Formula & Symmetry & Functional & Result \\
\hline
intermetallic SrIrZn3 & #12 & r²SCAN & energy above the ground-state hull 25 meV atom⁻¹; cohesive energy 3.02 eV per atom; density of states at the Fermi energy 0.49 per eV per atom; unenhanced Sommerfeld coefficient γ 5.75 mJ/(mol K²); density 8.05 g/cc; formation energy per atom including spin-orbit coupling -0.349 eV per atom \\
Hf3Ru3GeAs2 & #189 & r²SCAN & energy above the ground-state hull 0.0 meV atom⁻¹; cohesive energy 6.15 eV per atom; density of states at the Fermi energy 0.45 per eV per atom; unenhanced Sommerfeld coefficient γ 9.45 mJ/(mol K²); density 12.16 g/cc; formation energy per atom including spin-orbit coupling -0.861 eV per atom \\
intermetallic ZnGa2Al & #123 & r²SCAN & energy above the ground-state hull 101 meV atom⁻¹; cohesive energy 2.58 eV per atom; density of states at the Fermi energy 0.34 per eV per atom; unenhanced Sommerfeld coefficient γ 3.24 mJ/(mol K²); density 5.93 g/cc \\
Mg2Co3MnS8 (magnesium cobalt manganese sulfide) & #166 & r²SCAN & energy above the ground-state hull 99 meV atom⁻¹; cohesive energy 4.00 eV per atom; density of states at the Fermi energy 0.22 per eV per atom; unenhanced Sommerfeld coefficient γ 7.4 mJ/(mol K²); density 3.69 g/cc \\